HfZrO$_{4}$ [Pc], F–vacancy defect pair (F$_\text{O}$–Vac$_\text{Zr}$), an ordered alloy by HSE06 (remark: F_O–v_Zr can rearrange into a lower defect; shallow levels aren't counted) → lowest stable charge -3 e
zircon-type ZrSiO$_{4}$, Al–La defect pair (Al$_\text{Si}$–La$_\text{Zr}$) by HSE06 (remark: shallow levels aren't counted) → lowest stable charge -2 e
InGaZnO$_{4}$ [P2/m], Si–vacancy defect pair (Si$_\text{Ga}$–Vac$_\text{Zn}$), an ordered alloy by HSE06 (remark: shallow levels aren't counted) → lowest stable charge -1 e
α-quartz SiO$_{2}$ [P3$_{2}$21], C–Hf defect pair (C$_\text{Si}$–Hf$_\text{Si}$) by HSE06 (remark: C_Si–Hf_Si(-2) can rearrange into a lower defect; C_Si–Hf_Si(-2) has rearranged away from the named sites; the host may rearrange around C_Si–Hf_Si(-2); C_Si–Hf_Si can rearrange into a lower defect; shallow levels aren't counted) → lowest stable charge -2 e